Calculations on Mn₂Ga (I4/mmm, no. 139) with r²SCAN yield a total moment μ_tot of 0.00 μB per formula unit.

With r2SCAN+D4, we obtain for Bi2S5 (C2) a total magnetic moment of 0.00 μB/formula unit.

Calculations on K₂LiF₄ (C2/m, no. 12) with r²SCAN yield a total spin moment per formula unit of 1.00 μB.

Calculations on Fe₈N (I4/mmm, no. 139) with r²SCAN yield a total magnetic moment of 21.08 μB per formula unit.

Calculations on BaAu₂O₄ (I4₁/a, no. 88) with PBE yield a total magnetic moment per formula unit of 0.00 μB.

Calculations on CdInCrO₄ (Imma, no. 74) with r2SCAN+U yield a net moment per formula unit of 0.00 μB.

Calculations on In₅SbAs₄ (I-4, no. 82) with HSE06 yield a total moment μ_tot of 0.00 μB per formula unit.

Calculations on MnPd₆Sn (P4/mmm, no. 123) with r²SCAN yield a total magnetic moment of 4.71 μB/formula unit.

With r2SCAN+rVV10, we obtain for Sc₃AsTe₂ (R-3m, no. 166) a magnetic moment of 0.00 μB/formula unit.

Calculations on CaMgAg (P-62m, no. 189) with r²SCAN yield a total spin moment of 0.00 μB per formula unit.

Calculations on VCr₂C₂ (Cmc2₁, no. 36) with r²SCAN yield a net magnetic moment of 0.00 μB per formula unit.

With r²SCAN, we obtain for FeCo₂PdN (P4/mmm, no. 123) a total magnetic moment of 6.66 μB per formula unit.

With r²SCAN, we obtain for CaLa₂Ag₂ (P4/mbm, no. 127) a magnetic moment of 0.00 μB/formula unit.

Calculations on spinel CuRh₂S₄ (Fd-3m, no. 227) with r2SCAN+D3 yield a net magnetic moment of 0.00 μB per formula unit.

With r2SCAN+rVV10, we obtain for CaAgN (Fddd, no. 70) a net moment of 0.00 μB/formula unit.

With r²SCAN, we obtain for LiAlSi₇As₂ (P-3m1, no. 164) a net moment per formula unit of 0.00 μB.

Calculations on AlCrF5 (C2/c) with r2SCAN+rVV10 (remark: the magnetic order is undecided) yield a magnetic moment of 4.00 μB per formula unit.

With r2SCAN+D4, we obtain for Y₃C₄I₂ (C2/m, no. 12) a total spin moment of 0.00 μB per formula unit.

Calculations on La₈Sc₇HfO₂₄ (P-1, no. 2) with r²SCAN yield a magnetic moment per formula unit of 0.00 μB.

Calculations on SiO₂ (silica) (Ama2, no. 40) with r²SCAN yield a total moment μ_tot of 0.00 μB per formula unit.

Calculations on LiGeS (P-3m1, no. 164) with HSE06 yield a magnetic moment of 0.00 μB per formula unit.

With WC, we obtain for Nb2MnRu3 (P4/mmm) (remark: not the ground state) a magnetic moment of 4.26 μB per formula unit.

With r2SCANh, we obtain for Li5GaO4 (P-42m) a total magnetic moment of 0.00 μB/formula unit.

With r2SCANh, we obtain for Ag₈Cd₄Si₄TeS₁₅ (Cm, no. 8) a net magnetic moment of 0.00 μB/formula unit.